* orthorhombic NiInZrSe₃ [Cmcm, #63]: DFT (r2SCAN) shortest Ni–Se distance 2.38 Å, shortest Zr–Se distance 2.71 Å, shortest In–Se distance 3.16 Å
* tetragonal ZrFe₂Si₂ [I4/mmm, #139]: DFT (r2SCAN) Si–Si nearest-neighbor distance 2.30 Å, shortest Fe–Si distance 2.37 Å, shortest Zr–Si distance 2.84 Å
* C28H20N4O10 [P-1]: r2SCAN+rVV10 shortest H–N distance 1.01 Å, shortest C–H distance 1.08 Å, shortest C–O distance 1.20 Å, shortest O–N distance 1.24 Å, shortest C–N distance 1.34 Å, C–C nearest-neighbor distance 1.37 Å
* orthorhombic ordered In₀.₀₆₂₅Ga₀.₈₇₅Al₀.₀₆₂₅ [Amm2, #38]: DFT (r2SCAN) Ga–Ga nearest-neighbor distance 2.75 Å, shortest Ga–Al distance 2.80 Å, shortest In–Ga distance 2.88 Å
* rhombohedral ScTi₂Cu₆ [R3̄m, #166]: DFT (r2SCAN) Cu–Cu nearest-neighbor distance 2.44 Å, Ti–Ti nearest-neighbor distance 2.48 Å, shortest Sc–Ti distance 2.74 Å
* Y5Fe [C2/m]: DFT (r2SCAN) shortest Y–Fe distance 2.88 Å, Y–Y nearest-neighbor distance 3.40 Å
* hexagonal Hf₂Mn₃Ru [P6₃/mmc, #194]: DFT (r2SCAN) Mn–Mn nearest-neighbor distance 2.47 Å, shortest Mn–Ru distance 2.59 Å, shortest Hf–Mn distance 2.96 Å
* trigonal RbK₂PrV₂O₈ [P3̄m1, #164]: DFT (r2SCAN) shortest V–O distance 1.65 Å, shortest Pr–O distance 2.37 Å, shortest K–O distance 2.57 Å, shortest Rb–O distance 3.09 Å
* tetragonal ordered InTe₀.₅Se₀.₅ [P4mm, #99]: r2SCAN+rVV10 shortest In–Se distance 2.79 Å, shortest In–Te distance 3.01 Å
* W3MoTe4Se4 [P3m1]: r2SCAN+rVV10 shortest W–Se distance 2.55 Å, shortest Mo–Te distance 2.70 Å, shortest W–Te distance 2.70 Å
* rhombohedral Rb₃Y₃PuTe₈ [R3̄m, #166]: r2SCAN+rVV10 shortest Y–Te distance 3.08 Å, shortest Pu–Te distance 3.09 Å, shortest Rb–Te distance 3.62 Å
* monoclinic ordered In₀.₅Al₀.₅Se [Cm, #8]: r2SCAN+rVV10 shortest Al–Se distance 2.36 Å, shortest In–Se distance 3.01 Å
* Pd5AlSn [P4/mmm]: DFT (r2SCAN) shortest Pd–Al distance 2.50 Å, Pd–Pd nearest-neighbor distance 2.82 Å, shortest Pd–Sn distance 2.82 Å
* Pd2Si [P-62m]: DFT (r2SCAN) shortest Pd–Si distance 2.41 Å
* orthorhombic Cs₃TiF₈ [Cmcm, #63]: DFT (r2SCAN) shortest Ti–F distance 1.88 Å, F–F nearest-neighbor distance 1.93 Å, shortest Cs–F distance 2.81 Å
* monoclinic Tl₃BiPo [P2₁/m, #11]: r2SCAN+rVV10 Bi–Bi nearest-neighbor distance 3.11 Å, shortest Tl–Po distance 3.26 Å, shortest Tl–Bi distance 3.28 Å